First-principles data

| Formula | Symmetry | Theory | Result |
|---|---|---|---|
| KCuZnF<sub>6</sub> | Imma, #74 | r²SCAN shifted to the HSE06 gap | real part of the refractive index for E ∥ a at 589 nm 1.75; n (E ∥ b, λ = 589 nm) 1.78; refractive index along the c axis at 589 nm 1.75 |
| (C<sub>4</sub>H<sub>6</sub>O<sub>2</sub>N<sub>2</sub>)(C<sub>2</sub>H<sub>2</sub>O<sub>4</sub>)·2H<sub>2</sub>O | P-1, #2 | r²SCAN+rVV10 shifted to the HSE06 gap | 589 nm refractive index for polarization 35° off the c-axis 1.44; real part of the refractive index at 589 nm with the electric field 31° off the a axis 1.60; refractive index n at 33° from [010] (λ = 589 nm) 1.76 |
| CuCrS2 | R3m | r²SCAN shifted to the HSE06 gap | index of refraction at 589 nm for light polarized perpendicular to the c-axis 3.71; refractive index along the c axis at 589 nm 4.12 |
| Na<sub>5</sub>CuAs<sub>2</sub> | P6<sub>3</sub>/mmc, #194 | r²SCAN shifted to the HSE06 gap | index of refraction at 589 nm for light polarized perpendicular to the c-axis 2.82; refractive index along the c axis at 589 nm 4.27 |